Simulation summary

[r2SCAN meta-GGA] rhombohedral Al4AuGe2La (R-3m): volume-specific absorption cross-section σ_abs/V of a small sphere in H₂O (400–700 nm) = 11 μm²/μm³, volume-specific absorption cross-section σ_abs/V of a small sphere in H₂O (700–1350 nm) = 5.2 μm²/μm³
[r2SCAN meta-GGA] CSnV2 MAX phase: cell volume per atom = 13.5 A^3/atom
[r2SCAN meta-GGA] monoclinic Cu2MgS3SeSi (Cm): per cent change in a-axis length for a unit-cell volume change of 1 per cent = 0.29, percent change in lattice parameter b per 1% change in volume = 0.28, percentage change in lattice constant c for a volume change of 1% = 0.38
[r2SCAN meta-GGA] cubic Co7Fe9 (Pm-3m): E_form of the lowest-energy stoichiometric antisite pair = 0.00 eV
[r2SCAN meta-GGA] Co2RhGa3 (P4/mmm): mean imaginary part of the interband dielectric function from 800 to 2500 nm = 27
[r2SCAN + SOC] monoclinic thallium tetrachlorozincate (P2_1/m): spin splitting ΔEVB = 0.00 meV, k-linear spin-splitting coefficient of the valence band = 0.00 eV Å, conduction-band spin splitting Δc = 0.00 meV, spin-splitting parameter α of the conduction band = 0.00 eV Å
[PBEsol+DMFT at 600 K with J = 0.9 eV and a fixed double counting, paramagnetic] tetragonal Rh3V5 (P-4m2), j: 0.9, double counting: fixed, bands: pbesol, kelvin: 600: PM-state E_gap (DMFT) = 0.0 eV, DMFT mass enhancement = 1.52, DMFT electronic specific heat coefficient per formula unit = 44.7 mJ/(mol K²), maximum single-axis long-lived local moment of the paramagnetic phase from DMFT = 0.55 Bohr magnetons, largest DMFT instantaneous on-site magnetic moment (z component) = 2.13 Bohr magnetons
[r2SCAN meta-GGA] ScV2Al4 (I4/mmm): intraband plasma frequency = 2.82 eV, Fermi-surface rms average of vF = 3.74 ×10⁵ m/s, resistivity–mean free path product (ρλ) = 23.6 ×10⁻¹⁶ Ω m², min. plasma freq. = 1.93 eV, maximum plasma frequency = 3.18 eV, resistivity scaling figure of merit ρλ for the best axis = 18.7 ×10⁻¹⁶ Ω m²
[r2SCAN meta-GGA] tetragonal InMg2Pt9 (P4/mmm): mean imaginary part of the interband dielectric function from 800 to 2500 nm = 35
[DFT-LDA] Mg2Zn3Te5 (I-4m2), (100) surface, 8.8 Å film: surface IP = 5.64 eV
[PET-OMat-S (machine-learned potential)] Co2Pt2Ni7 (C2/m): Hill shear modulus = 86.47 GPa, Hill-averaged Young's modulus = 227.2 GPa, ν_VRH = 0.314, aggregate compressional wave velocity VP = 5.200 km/s, isotropic aggregate VS = 2.708 km/s, Debye temperature derived from elastic moduli = 396.7 K
[r2SCAN+rVV10] RuAl(110) on BeO(10−10) (wurtzite structure) (remark: this method failed a lab check: a work of adhesion's change between two substrates): work of interfacial separation per unit area = 0.930 J m⁻², W_adh (upper limit 2 × metal surface energy) = 0.927 J m⁻², angle of contact = 131 °
[r2SCAN meta-GGA] monoclinic Ba2LaO4Sr (P2/m): magnitude of e²qQ/h at the La site = 46.7 MHz, highest pure quadrupole resonance frequency of lanthanum = 10.0 MHz
[MS2] orthorhombic Mn6Nb2TaV3 (Cmmm) (remark: doubtful: it includes the strain energy of another functional's geometry): alloy formation enthalpy from the P4/mmm parent compounds NbVMn2 and TaVMn2 = 0.649 meV/atom
[r2SCAN meta-GGA] tetragonal HfIn2Sc (P4/mmm): fractional change in magnetic moment per fractional change in volume = 0.83, bulk modulus = 87.3 GPa
[r2SCAN meta-GGA] cubic Ni2SnU (Fm-3m) (remark: In frozen waves, with the same functional and other k-points, the mode nearest to the one at 71 cm⁻¹ lies at 58, so that frequency is doubtful): main Raman peak position = 71 cm^-1
[r2SCAN meta-GGA] rhombohedral Sc2Y (R-3m): reflectivity at 450 nm = 53 %, reflectivity at 550 nm = 56 %, reflectivity at 633 nm = 56 %, reflectivity at 650 nm = 56 %
[GGA-PBEsol] γ-lead tetragermanate: calculated Eg^dir = 3.787 eV
[GLLB-SC] triclinic AlIn2Se3 (P1), +1.2% uniaxial strain along [010]: calculated Eg^dir = 1.875 eV
[r2SCAN+rVV10] W3MoTe6Se2 (P-6m2): electron density-of-states effective mass = 1.2 m_e, effective density of states in the conduction band at 300 K = 3.3e+19 cm^-3, energy separation to the next conduction band = 1.16 eV, effective hole mass = 0.74 m_e, hole DOS mass mdh = 1.1 m_e, valence-band effective DOS at 300 K = 3.1e+19 cm^-3
[r2SCAN meta-GGA] Ba2Mg2P2O (I4/mmm) (remark: without LO-TO splitting): highest phonon wavenumber at q = 0 (without LO–TO splitting) = 408 cm^-1
[HSE06 hybrid DFT] cadmium iodide, neutral Cd monovacancy (V_Cd) in a sheet, 36-atom cell, I-rich (remark: doubtful: it includes the strain energy of another functional's geometry): formation energy = 2.14 eV
[MACE-MPA-0 (machine-learned potential)] tetragonal CoFePd6 (P4/mmm), at 5 GPa: cell volume per atom = 14.3 A^3/atom
[DD-r2SCANH] NaSr2InI2Br4 (P1), at 2 GPa: calculated band-gap energy = 4.64 eV